First-principles data

Formula; Space group; Functional; Result
TiPdZn6; P4/mmm; r2SCAN; "R(450 nm) 56 %; R(550 nm) 59 %; R(633 nm) 54 %; R(650 nm) 55 %"
ThIBr3; C2/m; r2SCAN+rVV10; "effective hole mass parallel to b 1.1 mₑ; mh* (2° from a) 1.2 mₑ; hole eff. mass (2° from ab-plane normal) 3.7 mₑ"
CaPb; P4/mmm; r2SCAN; "principal EFG component Vzz at the Ca site -0.91 ×10²¹ V/m²; asymmetry parameter of the electric field gradient at Ca 0.00; magnitude of e²qQ/h at the Ca site 0.895 MHz; highest Ca NQR frequency 0.192 MHz; principal EFG component Vzz at the Pb site -52.8 ×10²¹ V/m²; asymmetry parameter of the electric field gradient at Pb 0.00"
V3Ga2N2; P-6m2; r2SCAN; "mass density 6.63 g/cm^3; E_hull (compound itself excluded from the hull) 99 meV atom⁻¹; cohesive energy (E_coh) 5.00 eV per atom; DOS at EF 0.59 per eV per atom"